1. BaCu3Si (R3m): LDA volume of the conventional unit cell (hexagonal axes) 274.1 Å³, number of formula units Z 3
2. trigonal ClSbTe (P3m1): r2SCAN+rVV10 volume of the conventional unit cell (3 atoms) 93.42 Å³, volume per atom 31.14 Å³
3. tetragonal Al$_{3}$Cu$_{2}$Rh (P4/mmm): PBEsol volume of the conventional unit cell 78.04 Å³, number of formula units Z 1
4. trigonal As$_{2}$B$_{3}$Sb (P3m1): r2SCAN volume of the conventional unit cell 91.18 Å³, number of atoms in the cell 6
5. Ga4PAs2Sb (Cm): PET-MAD-S 1.6+D3(BJ) (machine-learned potential) volume of the conventional unit cell (16 atoms) 371.0 Å³, volume per atom 23.19 Å³
6. defect chalcopyrite HgIn$_{2}$Se$_{4}$: LDA volume of the conventional unit cell (14 atoms) 377.3 Å³
7. rhombohedral B$_{6}$Ba$_{7}$O$_{18}$Zr (R$\bar{3}$): r2SCAN+rVV10 volume of the conventional unit cell (hexagonal axes) 1423 Å³, number of formula units Z 3
8. tetragonal CuPdSb$_{2}$Sr (P4/nmm): r2SCAN volume of the conventional unit cell (Z = 2) 230.1 Å³
9. tetragonal MnO$_{2}$ (I4$_{1}$/amd): PET-OMat-S (machine-learned potential) (remark: not the ground state) volume of the conventional unit cell (12 atoms) 130.5 Å³
10. triclinic B$_{5}$Na$_{3}$O$_{10}$Sr (P$\bar{1}$): r2SCAN volume of the conventional unit cell (Z = 2) 443.1 Å³, volume per atom 11.66 Å³
11. wurtzite-stannite CdCu$_{2}$S$_{4}$Si: BEEF-vdW volume of the conventional unit cell (Z = 2) 320.3 Å³
12. hexagonal Cu$_{2}$GaZr (P6$_{3}$/mmc): PBEsol volume of the conventional unit cell (8 atoms) 119.1 Å³
13. K2NaLiTe2 (Ibam): r2SCAN+rVV10 volume of the conventional unit cell 764.6 Å³, number of atoms in the cell 24, volume per atom 31.86 Å³
14. monoclinic AlCuO$_{8}$W$_{2}$ (P2): PBE volume of the conventional unit cell (Z = 1) 128.5 Å³
15. RhAl2Cu2 (P4/m): PBEsol volume of the conventional unit cell 129.2 Å³, number of formula units Z 2
16. tetragonal GeTe$_{4}$Y$_{5}$ (I4/m): r2SCAN+rVV10 volume of the conventional unit cell (Z = 2) 566.2 Å³, volume per atom 28.31 Å³
17. monoclinic Ge$_{3}$La$_{4}$Sn (Cm): r2SCAN volume of the conventional unit cell 455.0 Å³, number of atoms in the cell 16
18. cubic La$_{3}$OY (Pm$\bar{3}$m): LDA volume of the conventional unit cell (Z = 1) 131.7 Å³, volume per atom 26.35 Å³
19. tetragonal AuGaMg$_{2}$S$_{4}$ (I$\bar{4}$2m): PBE0 volume of the conventional unit cell (Z = 2) 349.8 Å³, volume per atom 21.86 Å³
20. Sc2SeO (R-3m): HSE06 volume of the conventional unit cell (hexagonal axes, Z = 3) 182.5 Å³
21. hexagonal GaTe: r2SCAN+rVV10 volume of the conventional unit cell 243.4 Å³, number of formula units Z 4
22. hexagonal GaMnPt: HSE06 volume of the conventional unit cell 92.26 Å³, number of atoms in the cell 6
23. monoclinic AsIn$_{8}$P$_{7}$ (Cm): GFN1-xTB (tight binding) volume of the conventional unit cell 887.8 Å³, number of atoms in the cell 32
24. monoclinic BiI$_{6}$La$_{2}$Li (Cm): r2SCAN+D4 volume of the conventional unit cell 1630 Å³, number of atoms in the cell 40
25. Nb2WHfO8 (Cmmm): SevenNet-0 (machine-learned potential) (remark: doubtful: it relaxed to a cell whose proportions differ from the given one's by over 8%) volume of the conventional unit cell 302.2 Å³, number of atoms in the cell 24
26. cubic GaLa$_{3}$ (Pm$\bar{3}$m): r2SCAN volume of the conventional unit cell 120.1 Å³, number of atoms in the cell 4, volume per atom 30.02 Å³
27. hexagonal NbRh$_{2}$ (P6$_{3}$/mmc): HSE06 volume of the conventional unit cell (Z = 2) 89.43 Å³
28. trigonal Mg$_{3}$S$_{2}$Se (P3m1): PET-OMat-S (machine-learned potential) volume of the conventional unit cell (6 atoms) 146.0 Å³
29. Sc3HfPd4 (R-3m): SevenNet-0 (machine-learned potential) volume of the conventional unit cell (hexagonal axes, 24 atoms) 440.9 Å³, volume per atom 18.37 Å³
30. Cd2GaSbS2 (Cmc21): r2SCAN+rVV10 volume of the conventional unit cell 624.5 Å³, number of formula units Z 4
31. K2S (Fm-3m): PBEsol volume of the conventional unit cell (Z = 4) 391.8 Å³
32. monoclinic AlBe$_{2}$N$_{4}$P (Pc): r2SCAN+rVV10 volume of the conventional unit cell (16 atoms) 134.2 Å³